Formula; Space group; Method; Remark; Electronic permittivity; Refractive index; Birefringence; Reflectance below the gap; Electronic polarisability [Å³ per formula unit]; Highest polar longitudinal frequency [cm-1]
Rb2PbCr2O8; R-3m; r²SCAN; has imaginary modes; 3.59; 1.90; 0.218; 0.096; 23.1; 1002